{"compound": "Be1 Se1", "space_group": "P-3m1, trigonal", "observed": "Be1 Se1 (F-43m): cohesive energy 725 kJ/mol, or 3.76 eV per atom (heats of formation); Be1 Se1 (sphalerite, F-43m): density 4.315 g/cm³", "method": "r2SCAN+rVV10", "E_hull [meV atom⁻¹]": 110, "cohesive energy [eV per atom]": 4.13, "ρ [g/cm³]": 3.96}
{"compound": "Al2 As4 Be1 Si1", "space_group": "I-4, tetragonal", "system": "(110) surface plane", "method": "r2SCAN", "remark": "may be polar", "γ_surf [J/m²]": 0.97}